Calculated properties

## Ca1 Pb2 Te3 (#71), (010) surface plane, thickness t = 9.6 Å
vdW-DF3-opt1 results
valence band maximum below the vacuum level: 4.73 eV

## N8 Si5 Sr2 (#31), (001) surface plane, Si termination above Sr, from the bulk band edges
r²SCAN results
valence band maximum below the vacuum level: 3.82 eV

## Cl2 Tl1 (#88), (101) surface plane, TlCl termination above Cl, from the bulk band edges
HSE results
valence band maximum below the vacuum level: 7.24 eV

## Ga1 In1 Se4 Zn1 (#82), (110) surface plane, half a layer of InSe2 termination above Se, from the bulk band edges
HSE results
valence band maximum below the vacuum level: 6.60 eV

## Ba2 S4 Ti1 (#62), (001) surface plane, Ba termination above 2 S, from the bulk band edges
r2SCAN+rVV10 results
valence band maximum below the vacuum level: 4.85 eV

## Ba1 Fe1 I1 O6 (#149), (11-20) surface plane, thickness t = 5.2 Å
r²SCAN results
remark: not the ground state
valence band maximum below the vacuum level: 6.08 eV

## Mo2 S3 Se1 (#187), (0001) surface plane, Se termination above Mo, from the bulk band edges
HSE results
valence band maximum below the vacuum level: 5.59 eV

## SrAl2S4 (strontium thioaluminate) (#66), (010) surface plane, half a layer of Sr termination above S, from the bulk band edges
r²SCAN results
valence band maximum below the vacuum level: 4.72 eV

## Zr3GeO8 (I-42m), (112) surface, ending in O over O and 2 O, from the bulk band edges
HSE results
valence band maximum below the vacuum level: 8.15 eV

## S2 Sb1 (#12), (31-1) surface plane, S termination above Sb, from the bulk band edges
r2SCAN+rVV10 results
valence band maximum below the vacuum level: 5.35 eV

## dittmarite-type KH2NiPO5, (100) surface plane, thickness t = 5.5 Å
HSE results
valence band maximum below the vacuum level: 6.55 eV

## CaGa2O4 (calcium gallate) (#14), (001) surface plane, 2 O termination above O, O, Ga, Ga, CaGa and Ga, from the bulk band edges
r²SCAN results
valence band maximum below the vacuum level: 7.67 eV

## NbN (niobium nitride) (#109), (110) surface plane, thickness t = 6.1 Å
HSE results
valence band maximum below the vacuum level: 3.04 eV

## GeF2 (germanium difluoride) (#19), (010) surface plane, half a layer of Ge termination above F, F, F, F, 2 Ge and F, from the bulk band edges
HSE results
valence band maximum below the vacuum level: 7.03 eV

## VO(PO4) (P4/n), (001) surface, ending in O over V, from the bulk band edges
r2SCAN+rVV10 results
valence band maximum below the vacuum level: 8.90 eV

## CuAu-ordered Ga2AsP, (100) surface plane, GaAs termination above GaP, from the bulk band edges
HSE results
valence band maximum below the vacuum level: 5.47 eV

## 9R-BaMnO3 (R-3m), (01-12) surface, ending in half a plane of O over Ba, from the bulk band edges
HSE results
valence band maximum below the vacuum level: 5.77 eV

## Cl12 Sc7 (#146), (11-20) surface plane, Cl termination above Cl and Cl, from the bulk band edges
r²SCAN results
valence band maximum below the vacuum level: 4.36 eV

## Ca2 F1 Sb1 (#64), (110) surface plane, Sb termination above Ca, from the bulk band edges
r2SCAN+rVV10 results
valence band maximum below the vacuum level: 3.62 eV

## Y4Al2O9 (YAM) (#14), (20-1) surface plane
r²SCAN results
valence band maximum below the vacuum level: 5.39 eV

## Ba1 Cs1 O4 P1 (#11), (001) surface plane
r²SCAN results
valence band maximum below the vacuum level: 4.36 eV

## antifluorite K2O (Fm-3m), (111) surface
r2SCAN+rVV10 results
valence band maximum below the vacuum level: 2.09 eV

## Ag2Al2Se3S (C2), (20-1) surface, ending in Se over Al, from the bulk band edges
HSE results
valence band maximum below the vacuum level: 6.57 eV

## Pr1 Te2 Tl1 (#166), (11-20) surface plane, thickness t = 4.5 Å
r2SCAN+SOC results
valence band maximum below the vacuum level: 4.99 eV

## trigonal Te (P3121), (10-11) surface, ending in Te over Te and Te, from the bulk band edges
HSE results
valence band maximum below the vacuum level: 5.17 eV
measured: Te (P3121): surface ionisation energy 4.9 eV (photoemission threshold)

## Ca1 Cu1 O12 P4 (#15), (001) surface plane, 2 O termination above O, from the bulk band edges
r²SCAN results
valence band maximum below the vacuum level: 8.18 eV

## Ca3 H2 Pb1 (#63), (110) surface plane, thickness t = 20.8 Å
GGA-PBEsol results
valence band maximum below the vacuum level: 2.92 eV

## Cu1 Ga1 S1 Se1 (#24), (011) surface plane, Cu termination above Se, from the bulk band edges
HSE results
valence band maximum below the vacuum level: 5.66 eV

## 15R-zinc sulfide (#160), (01-12) surface plane, half a layer of S termination above Zn, S and Zn, from the bulk band edges
HSE results
valence band maximum below the vacuum level: 6.95 eV
measured: ZnS (phase not stated): surface ionisation energy 7.5 eV

## Hg1 O4 U1 (#65), (010) surface plane
r²SCAN results
valence band maximum below the vacuum level: 7.49 eV

## Bi2 Ge2 Se5, freestanding sheet, biaxial in-plane strain ε = +1%
mTASK results
valence band maximum below the vacuum level: 5.52 eV

## Mn3 O4 Rb2 (#15), (110) surface plane, Rb termination above O, from the bulk band edges
HSE results
valence band maximum below the vacuum level: 2.39 eV